DFT results

| Formula | Space group | Case | Theory | Remark | Result |
|---|---|---|---|---|---|
| AuNbTi2 | P4/mmm | - | HSE06 | - | theoretical band gap Eg 0.0 eV |
| Tl7Sb2 | Im-3m | - | r2SCAN+rVV10 | - | average Bader volume per Tl atom 28.7 Å^3; average Bader volume per Sb atom 33.3 Å^3 |
| Ga12PdY4 | Im-3m | - | r2SCAN | - | E_f -0.6 eV atom⁻¹ |
| WVS4 | Amm2 | keeping the NbWS4 lattice | r2SCAN+SOC | - | total magnetic moment per atom 0.2 μB/atom |
| In4MnZnS8 | Cm | - | r2SCAN+rVV10 | - | E_exfol 34.68 meV/Å² |
| Al9Pt2Ba | I41/amd | - | r2SCAN | - | average Bader volume per Ba atom 24.5 Å^3; average Bader volume per Pt atom 34.8 Å^3; average Bader volume per Al atom 13.2 Å^3 |
| C12H14N2O4SZn | P-1 | - | r2SCAN+rVV10 | - | electron mass 19° off the ab-plane normal 2.4 m0; electron effective mass at 5° from the a axis 4.7 m0; effective electron mass at 17° to the [01−1] direction 27 m0 |
| PtNiBa2N | P4/mmm | - | r2SCAN | - | first-neighbor distance r(Ni–N) 1.77 angstrom; first-neighbor distance r(Ba–N) 2.83 angstrom; first-neighbor distance r(Ba–Pt) 3.34 angstrom |
| Al4ZnAg3Y2 | P-4m2 | - | r2SCAN | - | unscreened plasma energy of the conduction electrons 5.43 eV; smallest principal value of unscreened ħω_p 5.10 eV; lowest plasmon energy ħω_pl 12.64 eV; plasmonic quality factor −ε1/ε2 at 633 nm 0.07; solar absorptance αs (opaque) 38 %; T_lum (film thickness 10 nm) 36 % |
| RuGeSi (001) | P4/nmm | film 5.4 angstroms in thickness | r2SCAN | - | DOS near EF (about ±0.2 eV) 0.500 states/eV per atom |
| BaTeI | Immm | - | r2SCAN+D4+SOC | doubtful | hole eff. mass (directional harmonic avg.) 1.579 m0 |
| NiPtFe3Mn | Pm | - | BLYP | - | DOS near EF (about ±0.2 eV) 1.222 states/eV per atom; DOS spin polarization near EF 13.52 %; maximum local spin moment 2.557 μB |